DFT results

- InBi2O4F (C2/m, monoclinic): GGA-PBEsol unit cell volume (Z = 2) 222.3 Å³
- In2BaP2 (P63/mmc, hexagonal): PET-OMat-S (machine-learned potential) unit-cell volume (Z = 2) 287.4 Å³, volume per atom 28.74 Å³